Compound  Space group  Functional  Remark  Result
Ti5HgB8  R-3m, rhombohedral  r²SCAN  -  total spin moment per formula unit 0.00 μB
Eu2Cu2SiGe  P-6m2  HISS  doubtful: it relaxed to a cell whose proportions differ from the given one's by over 8%; another spin order may be lower  total spin moment 13.98 μB per formula unit